DFT results

rhombohedral SrGe2As2 (space group No. 166) / vdW-DF3-opt2 / cell volume V (hexagonal axes): 361.2 Å³ / number of formula units Z: 3
orthorhombic CsHf4Ge4Te4 (space group No. 65) / r²SCAN+rVV10 / cell volume V (Z = 2): 709.0 Å³ / volume per atom: 27.27 Å³
monoclinic BT2 (space group No. 12) / r2SCAN meta-GGA / cell volume V (48 atoms): 612.0 Å³ / volume per atom: 12.75 Å³
tetragonal TbNi2GeP (space group No. 107) / r2SCAN meta-GGA / cell volume V: 149.0 Å³ / number of formula units Z: 2
orthorhombic CaHg2Se2S (space group No. 36) / r²SCAN+rVV10 / cell volume V (Z = 4): 710.2 Å³ / volume per atom: 29.59 Å³
rhombohedral CaMg2Ni9 (space group No. 166) / DFT (PBE) / cell volume V (hexagonal axes): 478.8 Å³ / number of formula units Z: 3
C26H26Cu2N8O8 (space group P-1) / r²SCAN+rVV10 / cell volume V (70 atoms): 689.5 Å³
CdSiAs2 (space group P-4m2) / r2SCAN meta-GGA / cell volume V (Z = 1): 96.08 Å³ / volume per atom: 24.02 Å³
rhombohedral Sb2Se2Te (space group No. 160) / PBE+D3(BJ) / cell volume V (hexagonal axes): 417.6 Å³ / number of formula units Z: 3 / volume per atom: 27.84 Å³
TiAl3-type VPt3 / optB88-vdW / cell volume V: 120.2 Å³ / number of atoms in the cell: 8
monoclinic PdAg2Cu3Sn2 (space group No. 6) / PET-MAD-S 1.6 (machine-learned potential) / cell volume V: 127.5 Å³ / number of formula units Z: 1
monoclinic Sr2NiOsO6 (space group No. 14) / r2SCAN meta-GGA / cell volume V: 241.4 Å³ / number of atoms in the cell: 20
In4SiGe3O14 (space group R-3m) / DFT (PBE) / cell volume V (hexagonal axes): 704.0 Å³ / number of formula units Z: 3
KC2N3 (space group C2) / r2SCAN meta-GGA / cell volume V (12 atoms): 223.0 Å³ / volume per atom: 18.58 Å³
tetragonal Ta3Ir4Co (space group No. 123) / SOGGA / cell volume V (8 atoms): 117.8 Å³
TiHfZr7 (space group P-6m2) / HSE06 hybrid DFT / cell volume V: 199.6 Å³ / number of formula units Z: 1